Formula & Symmetry & Functional & Remark & Result \\
\hline
VPd$_{3}$Au$_{2}$ & Cmmm, No. 65 & DFT-PBEsol & not the ground state & unit-cell volume 180.8 Å³; number of formula units Z 2 \\
YWN$_{3}$ & C2/c, No. 15 & HSE06+D3 & - & unit-cell volume (Z = 8) 572.0 Å³; volume per atom 14.30 Å³ \\
SrGe$_{2}$Si$_{2}$ & P-3m1, No. 164 & rSCAN & - & unit-cell volume (Z = 1) 114.8 Å³ \\
Hf2SiC3 & Cm & PET-OMat-S (machine-learned potential) & - & unit-cell volume 146.9 Å³; number of formula units Z 2 \\
ErTi$_{2}$B$_{6}$ & P6/mmm, No. 191 & DFT-PBE & - & unit-cell volume 85.59 Å³; number of atoms in the cell 9 \\
Sc$_{2}$GeS$_{5}$ & P-1, No. 2 & DFT-r2SCAN & - & unit-cell volume (Z = 4) 696.3 Å³ \\
Sr$_{2}$Ni$_{8}$P & Amm2, No. 38 & DFT-r2SCAN & - & unit-cell volume 320.8 Å³; number of formula units Z 2 \\
Sr2IrPtN2 & Pmmm & DFT (LDA) & - & unit-cell volume (Z = 1) 107.2 Å³; volume per atom 17.87 Å³ \\
hexagonal lanthanum(III) bromide & - & r2SCAN+rVV10 & - & unit-cell volume 247.7 Å³; number of atoms in the cell 8 \\
PaPt & Cmcm & DFT-r2SCAN & - & unit-cell volume 179.4 Å³; number of atoms in the cell 8; volume per atom 22.42 Å³ \\
delta′-dititanium nitride & I4$_{1}$/amd, No. 141 & DFT-PBEsol & - & unit-cell volume (Z = 4) 148.1 Å³; volume per atom 12.34 Å³ \\
InB$_{3}$P$_{2}$Sb$_{2}$ & Cmm2, No. 35 & DFT-r2SCAN & - & unit-cell volume 301.6 Å³; number of formula units Z 2 \\
Ba$_{4}$H$_{4}$At$_{3}$Br & I4mm, No. 107 & DFT-r2SCAN & - & unit-cell volume (24 atoms) 721.6 Å³ \\
RbK2LaBr6 & R3 & DFT-PBEsol & - & unit-cell volume (hexagonal axes, Z = 3) 1216 Å³ \\
Ca$_{5}$B$_{3}$O$_{9}$F & Cm, No. 8 & MACE-MPA-0 (machine-learned potential) & - & unit-cell volume 467.7 Å³; number of formula units Z 2; volume per atom 12.99 Å³ \\
Z phase (NbCrN) & - & DFT-PBEsol & - & unit-cell volume 65.40 Å³; number of formula units Z 2; volume per atom 10.90 Å³ \\
KNiGa2(PO4)3·2H2O & C2/c & r2SCAN+U & - & unit-cell volume (100 atoms) 1131 Å³; volume per atom 11.31 Å³ \\
SrMg$_{2}$Pb$_{2}$ & I4/mmm, No. 139 & DFT-PBEsol & - & unit-cell volume 299.7 Å³; number of formula units Z 2; volume per atom 29.97 Å³ \\
2H-AgNiO2 & P63/mmc & DFT-r2SCAN & - & unit-cell volume 90.48 Å³; number of atoms in the cell 8 \\
MnFePtNi & Pmmm & DFT-PBEsol & - & unit-cell volume 49.31 Å³; number of formula units Z 1 \\
Zn$_{2}$Ge$_{2}$As$_{3}$P & C2, No. 5 & DFT-PBE & - & unit-cell volume 363.1 Å³; number of formula units Z 2 \\
PbSn$_{4}$S$_{5}$ & I4/mmm, No. 139 & PET-OMat-S (machine-learned potential) & - & unit-cell volume 508.8 Å³; number of atoms in the cell 20 \\
C40 vanadium disilicide & - & PET-OMat-S (machine-learned potential) & - & unit-cell volume (9 atoms) 115.3 Å³ \\
NbMnRuGe & F-43m, No. 216 & DFT-r2SCAN & - & unit-cell volume (16 atoms) 220.6 Å³ \\